First-principles data

CaEuV₂O₈ (I4̄m2); HSE06; computed Eg (one spin channel) 5.03 eV
CsCm₂F₈ (C2/m); HSE06; computed Eg (one spin channel) 7.72 eV